Task: estimate the HSE06 result for cubic Cu3ZnCr4O12 (Im-3).
Answer: max abs(m) in Cr atomic spheres 2.27 μB

Task: estimate the HSE06 result for orthorhombic UMoO5 (Pcca).
Answer: max abs(m) in U atomic spheres 0.88 μB and max abs(m) in Mo atomic spheres 0.38 μB

Q: What does HSE06 give for Cs2Pa3O8 (C2/m)?
A: The max abs(m) in Pa atomic spheres is 0.64 μB.

Task: estimate the HSE06 result for Na2MgMnF6 (P21/c).
Answer: max abs(m) in Mn atomic spheres 4.27 μB